{"formula": "Bi₂SbSe₆Tl₃", "sg": "C2/m", "xc": "r2SCAN+rVV10", "principal EFG component V_zz at the Bi site [×10²¹ V/m²]": -0.32, "asymmetry parameter η of the Bi EFG tensor": 0.13, "modulus of the bismuth nuclear quadrupole coupling e²Qq/h [MHz]": 3.25, "highest ν_NQR(Bi) [MHz]": 0.541, "principal EFG component V_zz at the Sb site [×10²¹ V/m²]": -0.37, "asymmetry parameter η of the Sb EFG tensor": 0.75}